formula & symmetry & theory & result \\
\hline
SrMgZn4 & P6/mmm & MS1 & unit cell volume 123.0 Å³; number of formula units Z 1; volume per atom 20.50 Å³ \\
antiperovskite Sc$_3$InN & - & PBE & volume of the conventional unit cell 89.30 Å³; number of formula units Z 1 \\
LaTaO4 & P2/c & r2SCAN & unit cell volume 995.0 Å³; number of atoms in the cell 72 \\
AuCuSn2 & Pnnm & SevenNet-0 (machine-learned potential) & cell volume V (Z = 2) 172.1 Å³ \\
Ba3 Co1 Fe2 La6 & #162 & r2SCAN & volume of the conventional unit cell 435.7 Å³; number of formula units Z 1; volume per atom 36.31 Å³ \\
Co4 Fe1 Ru3 & #229 & HSE06 & unit cell volume (16 atoms) 207.9 Å³ \\
C$_{12}$H$_{28}$N$_6$NiS$_2$ & #2 & r2SCAN+rVV10 & unit cell volume (49 atoms) 417.0 Å³ \\
antiperovskite Ba$_3$SnO & #221 & r2SCAN+rVV10 & volume of the unit cell 160.7 Å³; number of formula units Z 1 \\